PBEsol+DMFT at 600 K, paramagnetic predicts that Cr4Ga3N3V2 (Cmcm) has an instantaneous on-site magnetic moment m_inst (DMFT) of 2.97 μB, a long-time local moment from DMFT of 2.43 μB and a paramagnetic DMFT band gap of 0.0 eV.